{"compound": "Li2LaGaO4", "space_group": "I-42m", "method": "r2SCAN0", "total spin moment per formula unit [μB]": 0.00}
{"compound": "MnS", "space_group": "Fm-3m", "method": "DFT (PBEsol)", "remark": "not the ground state", "total spin moment per formula unit [μB]": 4.16}
{"compound": "TlCoPaS3", "space_group": "Cmcm", "method": "r2SCAN meta-GGA", "total spin moment per formula unit [μB]": 1.00}
{"compound": "VPtAuSi3", "space_group": "Pmc2_1", "method": "DFT (PBE)", "total spin moment per formula unit [μB]": 0.00}
{"compound": "ErZrRu2", "space_group": "P4/mmm", "method": "DFT (PBEsol)", "remark": "4f moments left out", "total spin moment per formula unit [μB]": 0.00}
{"compound": "Rb2Sn2IF5", "space_group": "Cm", "method": "HSE06 hybrid DFT", "total spin moment per formula unit [μB]": 0.00}
{"compound": "ZnCo3Fe8O16", "space_group": "P1", "method": "r2SCAN meta-GGA", "total spin moment per formula unit [μB]": 19.00}
{"compound": "HfNb2O5", "space_group": "P-1", "method": "r2SCAN meta-GGA", "remark": "the magnetic order is undecided", "total spin moment per formula unit [μB]": 0.49}
{"compound": "CaIrGeSi2", "space_group": "I4mm", "method": "r2SCAN meta-GGA", "total spin moment per formula unit [μB]": 0.00}
{"compound": "VSe2", "space_group": "P-3m1", "method": "r2SCAN meta-GGA", "remark": "not the ground state", "total spin moment per formula unit [μB]": 1.02}
{"compound": "Sb(BF4)F4", "space_group": "Cmcm", "method": "r2SCAN+rVV10", "total spin moment per formula unit [μB]": 0.00}
{"compound": "Hf2Nb2C3", "space_group": "C2/m", "method": "r2SCAN meta-GGA", "total spin moment per formula unit [μB]": 0.00}
{"compound": "TiRh", "space_group": "Cmmm", "method": "r2SCAN meta-GGA", "total spin moment per formula unit [μB]": 0.00}
{"compound": "KCuI3", "space_group": "C2/m", "method": "r2SCAN meta-GGA", "total spin moment per formula unit [μB]": 0.00}
{"compound": "Li2ZrO3", "space_group": "C2/m", "method": "r2SCAN meta-GGA", "total spin moment per formula unit [μB]": 0.00}
{"compound": "LiNdO2", "space_group": "P21/c", "method": "r2SCAN meta-GGA", "remark": "4f moments left out", "total spin moment per formula unit [μB]": 0.00}
{"compound": "ScTa4C4", "space_group": "P-3m1", "method": "r2SCAN meta-GGA", "total spin moment per formula unit [μB]": 0.00}
{"compound": "CuSnSbS4", "space_group": "Pnma", "method": "r2SCAN+rVV10", "total spin moment per formula unit [μB]": 0.00}
{"compound": "MnZn3Te2Se2", "space_group": "Cmm2", "method": "DFT (PBEsol)", "remark": "not the ground state", "total spin moment per formula unit [μB]": 5.00}
{"compound": "Mg4W3Mo3O16", "space_group": "P3m1", "method": "r2SCAN meta-GGA", "total spin moment per formula unit [μB]": 0.00}
{"compound": "CoNb4Te4", "space_group": "Pbam", "method": "r2SCAN+rVV10", "total spin moment per formula unit [μB]": 0.00}
{"compound": "EuOs2Ge2", "space_group": "I4/mmm", "method": "r2SCAN meta-GGA", "total spin moment per formula unit [μB]": 6.91}
{"compound": "ScInSe3", "space_group": "I4_1/amd", "method": "r2SCAN+rVV10", "total spin moment per formula unit [μB]": 0.00}
{"compound": "V2WOs", "space_group": "Fm-3m", "method": "r2SCAN meta-GGA", "total spin moment per formula unit [μB]": 0.00}
{"compound": "Mn4O5", "space_group": "P2_1/m", "method": "r2SCAN+U", "total spin moment per formula unit [μB]": 8.00}
{"compound": "Hf5Ti2B2", "space_group": "Cmmm", "method": "r2SCAN meta-GGA", "total spin moment per formula unit [μB]": 0.00}
{"compound": "Pt2MnGa", "space_group": "I4/mmm", "method": "r2SCAN meta-GGA", "total spin moment per formula unit [μB]": 4.4}
{"compound": "CuBe2Al", "space_group": "Fm-3m", "method": "r2SCAN meta-GGA", "total spin moment per formula unit [μB]": 0.00}
{"compound": "NaLaO2", "space_group": "R-3m", "method": "r2SCAN meta-GGA", "total spin moment per formula unit [μB]": 0.00}
{"compound": "Rb2AgBiCl6", "space_group": "Fm-3m", "method": "r2SCAN+rVV10", "total spin moment per formula unit [μB]": 0.00}
{"compound": "MoNi2Si2", "space_group": "Ibam", "method": "r2SCAN meta-GGA", "total spin moment per formula unit [μB]": 0.00}
{"compound": "Hf3Co5B2", "space_group": "P4/mbm", "method": "DFT (PBE)", "total spin moment per formula unit [μB]": 0.00}